First-principles data

| formula | symmetry | case | measured | theory | remark | result |
|---|---|---|---|---|---|---|
| beta-CoGa | - | Sn(Co) defect, substitution level 1/16 | - | PBEsol+DMFT | - | largest screened d-shell local moment in the paramagnetic phase 0.320 μ_B; maximum instantaneous local moment of a d shell 1.404 μ_B |
| La2Y4Sn3O2 | I4/mmm | - | - | r²SCAN | - | net μ_spin (SOC) 1.06 μB per formula unit |
| Cr₃Mn | No. 63 | - | - | PET-OMat-S (machine-learned potential) | - | ΔE_f 0.0 eV atom⁻¹ |
| MnIn₂TiO₆ | No. 146 | - | - | r2SCAN+U shifted to the HSE06 gap | - | ordinary refractive index at 589 nm 2.26; index of refraction along c at a wavelength of 589 nm 2.18 |
| (001)-oriented HoNiGe₂ surface | No. 63 | HoNiGe₂ termination above HoNiGe₂ | - | r²SCAN | - | work function φ 4.2 eV |
| (112̄0)-oriented Mg₄RhPd₂Au surface | No. 166 | film thickness 8.9 Å | - | GGA-PBEsol | - | E_surf 1.3 J/m^2 |
| Ta₃V₃Rh₂ | No. 155 | - | - | r²SCAN | - | shear modulus G 112 GPa; Young's modulus (Y) 291 GPa; negative ratio of transverse to axial strain 0.29; crystallographic density D_x 12.3 g/cc; incompressibility K 233 GPa; elastic anisotropy index Aᵁ 0.42 |
| rucklidgeite (PbBi₂Te₄) | No. 166 | - | formation enthalpy -168.5 kJ/mol (298 K) | optB88-vdW | doubtful: it includes the strain energy of another functional's geometry | ΔE_f -0.3 eV atom⁻¹ |